| Formula | Symmetry | Method | Remark | Total spin moment [μB per formula unit] |
|---|---|---|---|---|
| Na2CoTiF8 | Cmmm | r2SCAN+U | - | 0.00 |
| Ge5Te2 | P-3m1 | r2SCAN+rVV10 | - | 0.00 |
| Na6Ba3Zr26N39 | P3 | r2SCAN meta-GGA | - | 0.00 |
| MgSb2 | P4_32_12 | r2SCAN+rVV10 | - | 0.00 |
| ZrTcGa | Imma | r2SCAN meta-GGA | - | 0.00 |
| rock-salt BeO | - | HSE06 hybrid DFT | - | 0.00 |
| Li2AuSb | F-43m | r2SCAN+rVV10 | - | 0.00 |
| EuLu2ZnO5 | I4/mcm | PBE+U | another spin order may be lower | 7.00 |
| La2Bi4Te7F4 | R-3m | r2SCAN+rVV10 | - | 0.00 |
| Sc3W2Si4 | P4_12_12 | r2SCAN meta-GGA | - | 0.00 |
| Cs2Hg2CrBr4 | I4/mmm | r2SCAN+rVV10 | - | 0.00 |
| Rb2Li3InO4 | Ibam | r2SCAN meta-GGA | - | 0.00 |